| Compound | Symmetry | System | Method | Electronic specific heat coefficient [mJ/(mol K²)] |
|---|---|---|---|---|
| Ni4Au | R-3m | at 6 GPa | PBEsol+DMFT | 115.00 |
| tetragonal AuNiSn | I4/mmm | - | PBEsol+DMFT | 6.195 |
| NbCo4Pt | F-43m | +3% biaxial strain in the (001) plane, other dimensions held | PBEsol+DMFT | 83.10 |
| trigonal Ni<sub>2</sub>Pt<sub>3</sub>Ru | P3m1 | - | PBEsol+DMFT | 43.386 |